Computed values

CsFeI4 [P21/c] by r²SCAN+U+rVV10 => 11 component of the elastic stiffness tensor in Voigt notation 18.8 GPa, 12 component of the elastic stiffness tensor in Voigt notation 5.5 GPa, 13 component of the elastic stiffness tensor in Voigt notation 6.5 GPa, 22 component of the elastic stiffness tensor in Voigt notation 20.6 GPa, 23 component of the elastic stiffness tensor in Voigt notation 7.1 GPa, 33 component of the elastic stiffness tensor in Voigt notation 19.5 GPa
tribarium diphosphide [Ia-3] by DFT-HSE06 => calculated band gap 1.64 eV
ScCoIrSi2 [I-4m2] by DFT-r2SCAN => average QTAIM charge of Sc 1.66 e, average QTAIM charge of Co -0.35 e, average QTAIM charge of Ir -2.33 e, average QTAIM charge of Si 0.51 e
BaYCuSi<sub>3</sub> [Fmmm] by DFT-r2SCAN => L* (CIELAB colour) 72, a* 0.00, b* value -1, chroma C* 2
Si2ON2 [Cmc21], Cl on N's site by r²SCAN with HSE06 band edges => zero-phonon line (ZPL) for hole capture at q = -1 4.09 eV, emission FWHM at 300 K for hole capture in charge state -1 0.75 eV
La₃ZnAlS₇ [P6₃], Al antisite on the Zn site (Al_{Zn}) by DFT-HSE06 => E(+/0) - E<sub>VBM</sub> 2.38 eV, E<sub>CBM</sub> - E(+/0) 0.93 eV, E(0/-) - E<sub>VBM</sub> 2.60 eV, E<sub>CBM</sub> - E(0/-) 0.71 eV
TlCl<sub>2</sub>Br [Cm], pressurized to 3 GPa by PBEsol+D3(BJ) => volume per atom 24.4 A^3/atom
Eu2W3O12 [C2/c] by DFT-r2SCAN => energy above the convex hull 0.0 meV per atom, cohesive energy of the solid 6.32 eV per atom, density 7.32 g cm⁻³, E<sub>form</sub> (SOC) -2.649 eV per atom [experimental value: density 7440 kg/m³]
Ca<sub>2</sub>ZnNSb [P2<sub>1</sub>/m] by SCAN (remark: doubtful: it includes the strain energy of another functional's geometry) => E<sub>f</sub> -0.91 eV per atom
Pnma ThS2(100) on P-4m2 Ga2AsP(100) [zincblende (110)] by r²SCAN+rVV10 with HSE06 band edges => VBO (ThS<sub>2</sub> relative to Ga<sub>2</sub>AsP) -1.03 eV, CBO (ThS<sub>2</sub> relative to Ga<sub>2</sub>AsP) -1.14 eV
Sc<sub>5</sub>Te<sub>8</sub> [C2/m] by the Boltzmann equation for a metal (on r²SCAN's electron-phonon coupling, with PBEsol's spin-orbit correction) => electronic mean free path ℓ at T = 300 K from r²SCAN, with any spin–orbit coupling correction included 8.8 nm, r2SCAN electron-phonon resistivity at 300 K, SOC-corrected where applicable 67.29 μΩ-cm, ρ(300 K) for 8 nm × 8 nm wire (r2SCAN, SOC-corrected where applicable) 109.8 μΩ-cm, electron transport relaxation time τ<sub>tr</sub> at 300 K (Drude model, r2SCAN, incl. any SOC correction) 20.7 fs, maximum-to-minimum directional resistivity ratio 2.18, lowest principal resistivity ρ<sub>min</sub> at 300 K (phonon scattering only) 55.05 μΩ-cm
C<sub>12</sub>H<sub>14</sub>O<sub>6</sub> [C222<sub>1</sub>] by r²SCAN+rVV10 => volume per atom 8.7 A^3/atom
Ni<sub>3</sub>AuSn<sub>2</sub>Sb [Cm] by DFT-r2SCAN => E<sub>f</sub> -0.14 eV per atom
Ba2CuO2Se [P4/mmm], at 300 K by DFT-r2SCAN => ω at 50% κ<sub>ph</sub> accumulation (100 nm grains) 79 cm-1, ω at 90% κ<sub>ph</sub> accumulation (100 nm grains) 240 cm-1
ordered Mg<sub>0.25</sub>Zn<sub>0.75</sub>S [P-43m], N substituting for S by r²SCAN with HSE06 band edges => unpaired electron count at charge +2 1, unpaired electron count at charge +1 0.00, unpaired electron count at charge 0 1, unpaired electron count at charge -1 0.00
Ca₂PbPtO₆ [P2₁/c] by DFT-r2SCAN => energy above the convex hull 33 meV per atom, cohesive energy of the solid 4.82 eV per atom, density 7.60 g cm⁻³, E<sub>form</sub> (SOC) -1.833 eV per atom
V<sub>8</sub>AlGe<sub>2</sub> [C2/m] by DFT-r2SCAN => EFG tensor eigenvalue V<sub>zz</sub> for Al 2.00 ×10²¹ V/m², EFG asymmetry parameter η at the Al site 0.10, magnitude of the Al quadrupole coupling constant 7.10 MHz, Al NQR frequency ν<sub>NQR</sub> (highest line) 2.12 MHz, EFG tensor eigenvalue V<sub>zz</sub> for Ge -3.74 ×10²¹ V/m², EFG asymmetry parameter η at the Ge site 0.84
KGe3As3 [Pnma] by r²SCAN+rVV10 => high-frequency edge of the phonon DOS 295 cm-1, mean phonon frequency 159 cm-1, equivalent Debye temperature for the first phonon frequency moment 304 K, width of the largest phonon bandgap 18 cm-1, energy of zero-point lattice vibrations 29.5 meV per atom, specific heat c<sub>v</sub> at 298 K 0.342 kJ/(kg K)
KAg<sub>2</sub>YCl<sub>6</sub> [R-3], at the lattice parameters of KAg<sub>2</sub>BiCl<sub>6</sub> by HSE06+BSE => binding energy of the first direct exciton 1.329 eV, lowest dipole-allowed exciton energy 3.570 eV, index of refraction at 589 nm (excitons included) 1.823
MoNi<sub>2</sub>Al [P4/mmm], at the lattice parameters of MoRu<sub>2</sub>Al by DFT-r2SCAN => average nearest-neighbor distance 2.595 Å, average nearest-neighbor distance at the 14-coordinate Ni site 2.802 Å
La<sub>2</sub>MoO<sub>6</sub> [I4<sub>1</sub>/acd], native Mo interstitial, in the growth regime where the defect forms most readily by r²SCAN with HSE06 band edges => formation energy in the +6 charge state with the Fermi level at the valence band maximum -10.63 eV, formation energy in the +5 charge state with the Fermi level at the valence band maximum -8.79 eV, formation energy in the +4 charge state with the Fermi level at the valence band maximum -6.95 eV, formation energy in the +3 charge state with the Fermi level at the valence band maximum -4.78 eV, formation energy in the +1 charge state with the Fermi level at the valence band maximum 0.14 eV, formation energy in the 0 charge state with the Fermi level at the valence band maximum 3.11 eV
SrPt<sub>2</sub>ZnGa [I-4m2] by DFT-r2SCAN => ε<sub>2</sub>^inter(3 eV) 11, ε<sub>2</sub>^inter(5 eV) 4.9
Sr<sub>2</sub>YFeO<sub>5</sub> [Cmc2<sub>1</sub>] by r²SCAN+U => volume per atom 14.4 A^3/atom
SrZn(OH)<sub>4</sub>·H<sub>2</sub>O [P-1], conduction electrons by HSE06 + SOC => S (300 K, doping 1e+18 cm⁻³) -395 μV K⁻¹, S (300 K, doping 1e+19 cm⁻³) -205 μV K⁻¹, S (300 K, doping 1e+20 cm⁻³) -65 μV K⁻¹